Computed values

- LiBaV2Si4O12 (P2_1/m): r2SCAN+U cell volume (Z = 2) 451.6 Å³, volume per atom 11.29 Å³
- In2GaAlS6 (R3): MACE-MPA-0 (machine-learned potential) volume of the conventional unit cell (hexagonal axes) 610.1 Å³, number of atoms in the cell 30